DFT results

CaLaPd2P2 (No. 164) / r2SCAN meta-GGA / distance between the nearest palladium and phosphorus atoms 2.41 Å / distance between the nearest calcium and palladium atoms 3.10 Å / distance between the nearest lanthanum and phosphorus atoms 3.15 Å